r2SCAN+rVV10 gives RbSb$_2$Se$_4$ (P$\bar{1}$) an electric field gradient V$_{zz}$ at Rb of -2.27 ×10²¹ V/m², a η of the EFG at Rb of 0.25, a magnitude of C$_Q$(Rb) of 7.32 MHz and a highest nuclear quadrupole resonance frequency of rubidium of 3.70 MHz.